Computed values

Formula  Space group  Theory  Calculated energy band gap [eV]
MnZr2O6  C2/m, monoclinic  r²SCAN+U  1.2